{"compound": "U2N2Se", "space_group": "P-3m1", "system": "(10-10) surface plane, outermost layer a half layer of UN, subsurface a half layer of UN and Se", "method": "r²SCAN", "magnetic moment within the atomic spheres of the uppermost U atoms [Bohr magnetons]": 1.57}
{"compound": "NiZrHf", "space_group": "Fmmm", "method": "r²SCAN", "elastic shear modulus [GPa]": 27.7, "Young's modulus [GPa]": 77.6, "Poisson coefficient": 0.40, "mass per unit volume [g/cm^3]": 10.1, "bulk modulus [GPa]": 131, "universal elastic anisotropy (AU)": 1.6}